Calculated properties

VMnO4 in #31
functional: PBE
cell volume V: 127.6 Å³
number of atoms in the cell: 12

CsSb2ClF6 in #44
functional: r2SCAN+rVV10
cell volume V (20 atoms): 384.2 Å³